Calculated properties

* TiMoSi<sub>2</sub> [C2/m]: optB86b-vdW cell volume 115.6 Å³, number of atoms in the cell 8, volume per atom 14.45 Å³
* LaPdTl [P-62m]: DFT (r2SCAN) volume of the conventional unit cell (9 atoms) 221.7 Å³